First-principles data

According to r2SCAN+rVV10, PtMgTe [F-43m, no. 216] has a cell volume V of 253.8 Å³ and a number of atoms in the cell of 12.
According to r²SCAN, Al3RhNiCoZr3 [P-6, no. 174] has a volume of the unit cell of 146.2 Å³ and a number of atoms in the cell of 9.
At the r²SCAN level, Li7BaCd2 [P6/mmm] shows a unit-cell volume (10 atoms) of 244.5 Å³ and a volume per atom of 24.45 Å³.
According to LDA, B2 CuY has a volume of the unit cell of 38.53 Å³, a number of formula units Z of 1 and a volume per atom of 19.26 Å³.
At the r2SCAN+SOC level, CuMo2B2 [Immm, no. 71] shows a unit cell volume of 104.6 Å³, a number of atoms in the cell of 10 and a volume per atom of 10.46 Å³.
According to TPSS, α-Ta2C has a unit cell volume (3 atoms) of 41.52 Å³.
According to PET-MAD-S 1.6 (machine-learned potential), cubic perovskite MgCsF3 has a cell volume of 73.65 Å³ and a number of formula units Z of 1.
At the CHGNet 0.3.0 (machine-learned potential) level, PbCdSc4 [P-6m2, no. 187] shows a cell volume (6 atoms) of 140.3 Å³ and a volume per atom of 23.38 Å³.